First-principles data

| compound | symmetry | system | theory | remark | result |
|---|---|---|---|---|---|
| Sr4Mg3F14 | P-62m | - | r2SCAN | - | strongest infrared line 216 cm-1; strongest infrared line's intensity 831 km/mol; total infrared intensity 5036 km/mol; highest polar longitudinal frequency 580 cm-1 |
| CrRuRhSi | F-43m | - | r2SCAN | - | unscreened plasma energy of free electrons 1.51 eV; lowest plasmon 19.92 eV; sunlight absorbed by an opaque piece 47 %; daylight through a 10 nm film 16 %; mean interband ε2 from 800 to 2500 nm 21 |
| C$_{14}$H$_8$Br$_2$F$_2$O$_2$ | P2$_1$/c | - | r2SCAN+rVV10 | - | hole mass (along a) 7.2 m_e; hole mass (normal to the ab plane) 16 m_e; hole mass (along b) 33 m_e |
| Ga$_3$Al$_3$P$_4$Bi$_2$ | Pmm2 | - | r2SCAN | - | volume 23.7 Å³ per atom |
| Cs$_2$Pd$_3$ScF$_{12}$ | R-3m | - | r2SCAN | - | quadrupole coupling size (Sc) 5.89 MHz; highest NQR line (Sc) 1.26 MHz |
| SrTiO3 | I4/mcm | N migration by the interstitial mechanism, tetragonal, charge +3 | r2SCAN | - | migration barrier (within the (0 0 1) plane) 0.32 eV; upper bound on the migration barrier (in all three dimensions) 0.35 eV |
| Sc2HfZn8 | C2/m | - | r2SCAN | - | quadrupole coupling size (Hf) 1427 MHz; highest NQR line (Hf) 297 MHz |
| ScPt$_5$Sb | P4/mmm | - | HSE06 | - | density of states within about 0.2 eV of the Fermi level 0.086 states/eV per atom |
| Ca$_2$CdSnBr$_8$ | P2/m | - | r2SCAN+rVV10 | - | energy above hull 37 meV/atom; cohesive energy 3.34 eV/atom; density 4.14 g/cm³; formation energy with spin-orbit coupling -1.576 eV/atom |
| film of TlErS$_2$(0001) on SnTe(111) | - | - | r2SCAN+rVV10 with HSE06 band edges | 4f levels left out | valence offset (film less substrate) -0.243 eV; conduction offset (film less substrate) 1.31 eV |
| Sr$_6$HoSc(BO$_3$)$_6$ | R-3 | - | HSE06 | 4f levels left out | calculated band gap 6.57 eV |
| Ba$_{12}$Pt$_5$As | C2/m | - | r2SCAN+rVV10 | metallic, and in good metals electrons carry most of the heat | bulk over shear modulus 2.64; longitudinal sound speed 2.09 km/s; transverse sound speed 1.05 km/s; mean sound speed 1.18 km/s; Debye temperature 98 K; minimum lattice thermal conductivity 0.18 W/(m K) |
| TiMnIr$_2$ | P4/mmm | - | r2SCAN | - | log moment slope with log volume 0.71; hydrostatic bulk modulus 233 GPa |
| NbCoRu2 | Amm2 | - | r2SCAN with spin–orbit coupling | - | orbital moments (spins along b, Co) 0.075 μB; orbital moments (spins along a, Co) 0.078 μB |
| K$_4$W$_2$OCl$_{10}$ | I4/mmm | - | r2SCAN+U+rVV10 | - | electrons per atom (filled shells, K 3p) 6.0; band centre from the valence band top (filled shells, K 3p) -12.91 eV; electrons per atom (filled shells, W 5d) 3.9; band centre from the valence band top (filled shells, W 5d) -3.53 eV; electrons per atom (filled shells, O 2p) 4.7; band centre from the valence band top (filled shells, O 2p) -5.63 eV |
| LaCuTe$_2$ | P2$_1$/c | - | r2SCAN+rVV10 | - | electrons per atom (filled shells, La 5d) 1.9; electrons per atom (filled shells, La 4f) 0.2; band centre from the valence band top (filled shells, La 4f) -1.67 eV; electrons per atom (filled shells, Cu 3d) 9.8; band centre from the valence band top (filled shells, Cu 3d) -2.49 eV; electrons per atom (filled shells, Te 5s) 1.7 |